DFT results

Formula & Symmetry & Case & Theory & r2SCAN rms vibrational amplitude of Te per Cartesian direction at 298 K [Å] \\
\hline
NTa₃Te₃ & P6₃/m & element: Te & r²SCAN, harmonic & 0.072 \\
Mg₃O₁₂TeW₂ & P2/c & element: Te & r²SCAN, harmonic & 0.054 \\